Computed values

formula & functional & remark & vibrational entropy (300 K) [k_B per atom] & ZPVE [meV/atom] \\
\hline
a-Si$_9$C$_{63}$N$_6$H$_{22}$ (at.%, 2.760 g/cc) & r2SCAN+rVV10 & a learned potential made the glass; the glass is under strong stress & 0.616 & 192 \\